Simulation summary

Within r2SCAN+U, rhombohedral Co2InSnO6 (R3) is found to have a root-mean-square displacement of Co along one axis at 0 K of 0.037 Å, a root-mean-square displacement of In along one axis at 0 K of 0.032 Å, a root-mean-square displacement of Sn along one axis at 0 K of 0.030 Å and a root-mean-square displacement of O along one axis at 0 K of 0.052 Å.
hexagonal BaPtSb (P63/mmc) was studied in r2SCAN+rVV10, where its spectral extent of optical hyperbolicity equals 0.45 eV and its mean imaginary dielectric constant ε₂ due to interband transitions at wavelengths of 800 to 2500 nm equals 12.
hexagonal Y3Mg3IrCuGa (P-6) was studied in r2SCAN, where its CIE 1976 lightness equals 83, its CIELAB red-green coordinate a* equals -3, its color parameter b* equals 3 and its colour coordinate C* (CIELAB) equals 4.
A neutral vacancy on the cadmium sublattice (site 2 of 6) in monoclinic Cd6SSe4Te (Cm) (36-atom cell, μ_i = μ_i(pure element)) was studied in r2SCAN, where its formation enthalpy equals 3.5 eV.
orthorhombic Rb2CaSe2 (Ibam) was studied in r2SCAN+rVV10, where its ΔE_hull equals 77 meV per atom, its cohesive energy E_c equals 3.47 eV/atom and its crystallographic density D_x equals 3.25 g/cm³.
Within r2SCAN+rVV10, triclinic Hg2Tl6Te3 (P-1) is found to have an E_f of -0.2 eV/atom.
Within r2SCAN, SrCa2Al6 (P6/mmm) is found to have a volume per atom of 24 Å3/atom.
Within optB86b-vdW, rhombohedral Al16Sb15AsO48 (R3) is found to have a magnetic moment per atom of 0.0 μ_B/atom.
The magnesium interstitial in 6H-perovskite Ba3CaRu2O9 was studied in r2SCAN, where its interstitial magnesium binding energy equals 0.52 eV, its voltage on addition of one Mg atom equals 0.26 V, its relaxation volume of one Mg interstitial equals 18.0 Å3 and its M_tot(host cell + one Mg atom) − M_tot(host cell) equals 0.00 Bohr magnetons.
rhombohedral HgGa4As4S (R3m) was studied in HSE06, where its calculated VBM–CBM gap equals 1.1 eV.
monoclinic C12H8Ag2N8O6 (C2/c) was studied in r2SCAN+rVV10, where its calculated VBM–CBM gap equals 1.4 eV.
Within r2SCAN, CeGd3N4 (P2/c) is found to have a closest Ce–N contact distance of 2.48 Å and a closest Gd–N contact distance of 2.49 Å.
Within LDA, orthorhombic Ta2Mo (Fmmm) is found to have a density of electronic states g(E) within roughly 0.2 eV on either side of the Fermi level of 0.903 states/eV per atom and an average Fermi velocity of 5.846 10⁵ m/s.
orthorhombic Ba6Cu2In (Immm) was studied in r2SCAN, where its number of electrons in occupied 5p states per In atom equals 3.5 and its In 5p-band center vs. E_F (occupied states) equals -0.74 eV.
Within r2SCAN, ScRhIr2B (P4/mmm) is found to have a σ_abs/V for a small spherical nanoparticle in water at λ = 400–700 nm of 8.5 μm²/μm³ and a σ_abs/V for a small spherical nanoparticle in water at λ = 700–1350 nm of 4.0 μm²/μm³.
trigonal Ga3Al3P2Bi4 (P3m1) was studied in PET-MAD-S 1.6 (machine-learned potential), where its E_f equals -0.1 eV/atom.
Within evGW0@r2SCAN, tetragonal CS2 (P42/mnm) (under 4 GPa pressure) is found to have a calculated minimum direct band gap of 4.627 eV.
Co2Pt2Ni (Imm2) (-1.5% biaxial strain in the (001) plane) was studied in PBEsol+DMFT, where its maximum PM-phase persistent d-shell moment equals 1.158 Bohr magnetons, its max. instantaneous d moment equals 1.740 Bohr magnetons and its m*/m_band equals 2.496.
Electron transport in cubic Y3GaC (Pm-3m) was studied in HSE06 + spin-orbit coupling, where its maximum S²σ/τ at 300 K equals 4.0 ×10¹⁰ W/(m K² s), its maximum S²σ/τ at 600 K equals 14 ×10¹⁰ W/(m K² s) and its maximum S²σ/τ at 900 K equals 26 ×10¹⁰ W/(m K² s).
Within SOGGA, In3Ga3NPSb4 (Pmm2) is found to have a volume per atom of 26 Å3/atom.
Within r2SCAN, the (100) surface plane of monoclinic LiAsO3 (C2/c) (half a plane of Li termination above O) is found to have an occupied surface-state energy referenced to the valence band top of 0.24 eV and an average surface stress (f_xx + f_yy)/2 (positive in tension) of 0.0 N/m.
Within PET-OMAD-S (machine-learned potential), cubic In4SbP3 (Pm-3m) is found to have a lowest optical phonon frequency at Γ (imaginary shown as negative) of 16.51 cm⁻¹.
Within HSE06 + spin-orbit coupling, free holes in trigonal La6MgGe2S14 (P3) is found to have a thermoelectric power at 300 K and a carrier density of 1e+18 cm⁻³ of 471 μV K⁻¹, a thermoelectric power at 300 K and a carrier density of 1e+19 cm⁻³ of 278 μV K⁻¹, a thermoelectric power at 300 K and a carrier density of 1e+20 cm⁻³ of 119 μV K⁻¹ and a thermoelectric power at 300 K and a carrier density of 1e+21 cm⁻³ of 33 μV K⁻¹.
trigonal KSrFeF6 (P312) was studied in r2SCAN+U shifted to the HSE06 gap, where its refractive index for 589 nm light polarised normal to the c axis equals 1.46 and its refractive index along the c axis at 589 nm equals 1.45.